Calculated properties

We ran HSE03 on orthorhombic Co2Pt (space group Cmcm) and found that its magnetic moment per formula unit is 4.72 μB.

We ran r2SCAN+rVV10 on Au2NpBr6 (space group C2/c) and found that its net moment per formula unit is 3.00 μB.

When tetragonal Zn2Fe5Cr (space group I4/mmm) is calculated with DFT (PBEsol) (remark: doubtful; another spin order may be lower), the net moment per formula unit is 5.16 μB.

When rhombohedral AcCo3Tl2F12 (space group R-3) is calculated with r2SCAN+U, the total magnetic moment per formula unit is 10.00 μB.

When NiPd2Zn (space group Fm-3m) is calculated with hybrid DFT (HSE06) (remark: other calculations of this phase find no net moment), the net moment is 1.03 μB/formula unit.

When hexagonal Al3Mn2RhHf3 (space group P-62m) is calculated with r2SCAN+rVV10 (remark: another spin order may be lower), the magnetic moment is 4.69 μB per formula unit.

When tetragonal CoUPbBaO6 (space group I-4m2) is calculated with TM (remark: another spin order may be lower), the net moment is 1.0 μB/formula unit.

We ran r2SCAN0 on pyrite-type RhSe2 (space group Pa-3) and found that its total magnetic moment per formula unit is 1.0 μ_B.

When orthorhombic NiPtFeMn (space group Pmmm) is calculated with DFT (PBE) (remark: another spin order may be lower), the total spin moment is 7.20 μB/formula unit.

When NiPtO4 (space group I41md) is calculated with r2SCAN+U, the magnetic moment is 2.30 μB/formula unit.

When Mn2Co2N (space group Cmmm) is calculated with DFT (PBEsol) (remark: another spin order may be lower), the total magnetic moment per formula unit is 7.02 μB.

When tetragonal CoSr2TeO6 (space group I4/m) is calculated with MS2 (remark: another spin order may be lower), the total magnetic moment per formula unit is 3.0 μB.

We ran hybrid DFT (HSE06) on hexagonal Cu2YKP2 (space group P6_3/mmc) and found that its magnetic moment is 0.00 μB/formula unit.

We ran r2SCAN+D4 on tetragonal ScOCl (space group P4/nmm) and found that its magnetic moment per formula unit is 0.00 μB.

When orthorhombic RhCaSr2 (space group Cmcm) is calculated with DFT-LDA, the total spin moment is 0.00 μB per formula unit.

When tetragonal NbLaSrO4 (space group I4mm) is calculated with r2SCAN+rVV10, the total spin moment per formula unit is 0.00 μB.